Q: What does r2SCAN meta-GGA give for HfIr2Pd (P4/mmm)?
A: The average interband ε₂ between 800 and 2500 nm is 33.

Task: estimate the r2SCAN meta-GGA result for Zr2ZnSb3 (P-4m2).
Answer: average interband ε₂ between 800 and 2500 nm 25

Task: estimate the r2SCAN meta-GGA result for hexagonal La<sub>3</sub>Ni<sub>2</sub>PtSn<sub>3</sub> (P-62m, hexagonal).
Answer: average interband ε₂ between 800 and 2500 nm 23

Task: estimate the r2SCAN meta-GGA result for hexagonal SrNiAs (P6<sub>3</sub>/mmc, hexagonal).
Answer: average interband ε₂ between 800 and 2500 nm 14

Task: estimate the r2SCAN meta-GGA result for tetragonal ordered RhIn<sub>0.75</sub>Ga<sub>0.25</sub> (P4/mmm, tetragonal).
Answer: average interband ε₂ between 800 and 2500 nm 25

Q: What does r2SCAN meta-GGA give for orthorhombic Co<sub>3</sub>Cu<sub>2</sub>Ga<sub>8</sub> (Cmmm, orthorhombic)?
A: The average interband ε₂ between 800 and 2500 nm is 35.